Cu2 O1 (Cmcm) | WC (remark: doubtful: it includes the strain energy of another functional's geometry) | E − E(Pn-3m): 95.95 meV per atom